Computed values

Formula  Space group  Case  Theory  Remark  Result
Sr6YAl(BO3)6  R-3  Be-for-B substitution  r²SCAN with HSE06 band edges  -  transition level ε(+/0) measured from the VBM 1.11 eV; transition level ε(+/0) measured down from the CBM 5.71 eV; transition level ε(0/−) measured from the VBM 1.40 eV; transition level ε(0/−) measured down from the CBM 5.43 eV
perovskite YGaO3  Pnma  Mg-for-Y substitution  r²SCAN with HSE06 band edges  -  transition level ε(0/−) measured from the VBM 1.05 eV; transition level ε(0/−) measured down from the CBM 4.76 eV
O0.6La0.2Al0.2 glass  -  interstitial Ag, mean of the individual site values  r²SCAN  the same calculation in HSE06 failed its lab check; a learned potential made the glass  transition level ε(2+/+) measured from the VBM 0.28 eV; transition level ε(+/0) measured from the VBM 3.26 eV; transition level ε(0/−) measured from the VBM 2.84 eV; transition level ε(+/−) measured from the VBM 3.05 eV
SbPS4  P-1  Te-for-Sb substitution, 2i position, fractional coordinates 0.14, 0.98, 0.34  r²SCAN+rVV10 with HSE06 band edges  -  transition level ε(+/0) measured from the VBM 1.27 eV; transition level ε(+/0) measured down from the CBM 1.48 eV; transition level ε(0/−) measured from the VBM 1.33 eV; transition level ε(0/−) measured down from the CBM 1.41 eV
BaAsSe3  P21/c  Br-for-Se substitution, crystallographic site 4e, x/a = 0.13, y/b = 0.19, z/c = 0.95  HSE06  further charges may be stable  transition level ε(+/−) measured from the VBM 1.24 eV; transition level ε(+/−) measured down from the CBM 1.17 eV
monoclinic HfO2  P21/c  S-N pair (S(O)–N(i))  r²SCAN  S_O–N_i(+8) may not be converged; S_O–N_i(+6) may not be converged; S_O–N_i can rearrange into a lower defect; a level of S_O–N_i may be missing  transition level ε(8+/6+) measured from the VBM -0.20 eV
Bi(HSeO3)(SeO3)  Cc  Pb-for-Bi substitution  r²SCAN+rVV10 with HSE06 band edges  -  transition level ε(0/−) measured from the VBM 1.25 eV; transition level ε(0/−) measured down from the CBM 3.63 eV
orthorhombic LaScO3  Pnma  Sc on La's site  r²SCAN with HSE06 band edges  -  transition level ε(+/0) measured from the VBM 0.67 eV; transition level ε(+/0) measured down from the CBM 5.18 eV; transition level ε(0/−) measured from the VBM 5.29 eV; transition level ε(0/−) measured down from the CBM 0.56 eV